At the BEEF-vdW level, β-KBH₄ shows a cell volume (12 atoms) of 155.3 Å³.
At the PBE+D3(BJ) level, trigonal HfSn₃Se₈ (P3̄m1) shows a cell volume of 304.8 Å³ and a number of atoms in the cell of 12.
According to r2SCAN, monoclinic Y₂AlTeSeBr₅ (C2) has a cell volume of 1406 Å³ and a number of atoms in the cell of 40.
According to r2SCAN, Y2Fe3Al9 (Cmcm) has a cell volume of 908.3 Å³, a number of atoms in the cell of 56 and a volume per atom of 16.22 Å³.
According to r2SCAN, Sr2CuGe2 (C2/m) has a cell volume of 507.0 Å³ and a number of formula units Z of 4.
According to r2SCAN+D3(BJ), V3ReS8 (Pmm2) has a cell volume of 207.0 Å³ and a number of atoms in the cell of 12.
According to HISS, rhombohedral In₃Al₂P₃As₂ (R3m) has a cell volume (hexagonal axes) of 725.0 Å³ and a number of formula units Z of 3.
According to r2SCAN+D3(BJ), hexagonal ZrBr₃ (P6₃/mcm) has a cell volume of 246.3 Å³, a number of formula units Z of 2 and a volume per atom of 30.78 Å³.